DFT results

InGa5Al2P2As6 (Fmm2); r²SCAN; largest Ga–ligand distance in the first coordination shell: 2.457 angstrom